{"formula": "BaO", "sg": "P63/mmc", "xc": "r2SCAN", "nearest neighbours (Ba–O) [Å]": 2.75}
{"formula": "Ca2InSi", "sg": "Amm2, No. 38", "xc": "r2SCAN", "wavelength (dip in reflectance) [nm]": 520, "reflectance (dip in reflectance) [%]": 42}